DFT results

We ran MACE-MPA-0 (machine-learned potential) on Cd2CuHgTe4 in Pmm2, no. 25 and found that its volume is 34.1 Å³/atom.